Computed values

MgTi3O6 in Ia-3 was studied in r²SCAN, where its ΔE$_f$ equals -3.17 eV per atom.